DFT results

[r²SCAN] ScMg2Ni9 in R-3m: B0 = 155 GPa
[optB88-vdW] Cs2LiRhF6 in P-3m1: B0 = 34 GPa
[r²SCAN] Fe4CoAl2 in R-3m: B0 = 156 GPa
[r²SCAN] Au2Ga in Cmc21: B0 = 122 GPa
[r²SCAN] LiHf3Re2 in P-3m1: B0 = 163 GPa
[r²SCAN] La2Rh3IrSn4 in P-4m2: B0 = 123 GPa
[PET-OMAD-S (machine-learned potential)] Ti4C3Sb in R-3m: B0 = 176 GPa
[MACE-MPA-0 (machine-learned potential)] PdNi4Zn5 in P4/mmm (remark: doubtful: it relaxed to a cell whose proportions differ from the given one's by over 8%): B0 = 138 GPa
[r2SCAN+U] Na2LiTiF6 in P2_1/c: B0 = 58 GPa
[LDA] CoGaGe in F-43m: B0 = 152 GPa
[PBEsol] SrPtGa2 in R-3m: B0 = 69 GPa
[r²SCAN] RhSbTe in P2_13: B0 = 113 GPa
[PET-MAD-S 1.6 (machine-learned potential)] IrCuAl6 in P4/mmm: B0 = 127 GPa
[r2SCAN+rVV10] Hg2ReO5 in P-1: B0 = 34 GPa
[r²SCAN] orthorhombic SrPbO3 in Pnma: B0 = 124 GPa
[r2SCAN+rVV10] PdIn in P6/mmm: B0 = 117 GPa
[r²SCAN] Fe6H in P4/nmm: B0 = 172 GPa
[r²SCAN] KTi9NbGa26O5 in I4mm: B0 = 121 GPa
[r²SCAN] Cu3Co3Se8 in R-3m: B0 = 95 GPa
[r²SCAN] Ti3O in P312: B0 = 166 GPa
[MACE-MPA-0 (machine-learned potential)] V5Cr4Zn in P4/mmm: B0 = 200 GPa
[r²SCAN] Sr6Y2Al4O15 in C2: B0 = 103 GPa
[r²SCAN] Ta3Al2C in P4_132: B0 = 219 GPa
[r²SCAN] Sm2Cr2C3 in C2/m: B0 = 145 GPa
[r²SCAN] Am6ZrO12 in R-3: B0 = 158 GPa
[r²SCAN] RhPd2Pt3 in P4/mmm: B0 = 226 GPa
[r2SCAN+rVV10] hexagonal Sb2Te in P-3m1: B0 = 35 GPa
[PBEsol] BaSrW2O8 in I-4: B0 = 66 GPa
[r2SCAN+rVV10] K2NaAlSb2 in Ibam: B0 = 22 GPa
[r²SCAN] CaRhAs in P-62m: B0 = 103 GPa
[r2SCAN+rVV10] CaLa2Se4 in P2/m: B0 = 41 GPa
[r²SCAN] Sc2MgSb2 in P4/mbm: B0 = 69 GPa